Computed values

Calculations on AlZn3Pt4Ca2 (space group P-4m2) with r2SCAN yield a C11 of 140 GPa, a C12 of 75.0 GPa, a C13 of 105 GPa, a C33 of 166 GPa, a C44 of 27.6 GPa and a C66 of 34.4 GPa.

Calculations on Al3CuLa2CaGe2 (space group Amm2) with r2SCAN yield a formation energy from the elements of -0.61 eV atom⁻¹.

Calculations on Mn7Sb10O18I8 (space group P-1) with r²SCAN+U+rVV10 yield a barrier height for layer gliding of 6.10 meV Å⁻².

Calculations on MoV4Ta (space group F-43m) with r2SCAN yield a formation energy from the elements of -0.10 eV atom⁻¹.

Calculations on antisite Ge on the Cd sublattice in CdGeN2 (space group I-42d) with HSE06 (remark: further charges may be stable) yield a (+1/+2) double donor level above the valence band of 1.96 eV, a (+1/+2) double donor level below the conduction band of 0.06 eV, a (0/+1) donor level above the valence band of 2.01 eV and a (0/+1) donor level below the conduction band of 0.02 eV.

With r2SCAN, we obtain for Co2Th (space group I41/amd) (remark: the magnetic order is undecided) a maximum on-site magnetic moment of 1.62 μB, a saturation magnetisation μ_0M_s of 0.00 T, an unsigned degree of spin polarisation at EF of 0.00 % and an energy by which FM order is favored over the best competing order of -1 meV per magnetic atom.

With r2SCAN, we obtain for Al2GaN3 (space group Cm) (temperature: 300, grain: 100) a max. principal κL (300 K, BTE, r2SCAN) of 156.10 W m⁻¹ K⁻¹, a mean κ_lat at room temperature with no phonon–isotope scattering (r2SCAN phonon BTE) of 134.52 W m⁻¹ K⁻¹, a 4-phonon to total scattering rate ratio for heat-carrying modes (phonon BTE, r2SCAN, 300 K) of 2.0 %, a mean free path above which phonons carry half of the heat at room temperature (Boltzmann transport, r²SCAN) of 620.8 nm, a BTE-calculated LTC along the a axis at room temperature using r2SCAN of 110.16 W m⁻¹ K⁻¹ and a b-axis lattice thermal conductivity at room temperature from the Boltzmann transport equation with r2SCAN of 156.10 W m⁻¹ K⁻¹.

With HSE06 + SOC, we obtain for holes in BiInS3 (space group P21/m) a thermopower at 900 K for a doping level of 1e+18 cm⁻³ of 755 uV/K, a thermopower at 900 K for a doping level of 1e+19 cm⁻³ of 560 uV/K, a thermopower at 900 K for a doping level of 1e+20 cm⁻³ of 362 uV/K and a thermopower at 900 K for a doping level of 1e+21 cm⁻³ of 166 uV/K.

Calculations on AlGa2La3O9 (space group P-3m1) with r2SCAN (remark: has imaginary modes) yield a largest imaginary phonon frequency of -179 cm⁻¹, an upper limit of the phonon spectrum of 798 cm⁻¹ and a zone-center wavenumber νLO of the highest longitudinal mode of 792 cm⁻¹.

Calculations on CTe2 (space group P41212) (at 2 GPa) with rVV10 yield a ΔH relative to P42/mnm of -269.4 meV per atom.

With RPA@r²SCAN, we obtain for AlTi2C MAX phase (space group P63/mmc) a formation energy from the elements of -0.74 eV atom⁻¹.

With r2SCAN, we obtain for Ti2FeNiSb2 (space group R3m) a bulk/shear modulus ratio of 1.83, a longitudinal acoustic velocity of 5.85 km/s, a shear-wave speed cs of 3.29 km/s, a vm of 3.66 km/s, a Debye characteristic temperature of 424 K and a minimum lattice thermal conductivity of 1.0 W m⁻¹ K⁻¹.